First-principles data

At the WC level, Na2ThAs2 (space group P-3m1) shows an effective mass of electrons of 0.56 m_e.